Calculated properties

r2SCAN gives La₃Ag₂Al₄ (#12) a mean Bader charge on lanthanum atoms of 1.34 e, a mean Bader charge on silver atoms of -1.28 e and a mean Bader charge on aluminum atoms of -0.36 e.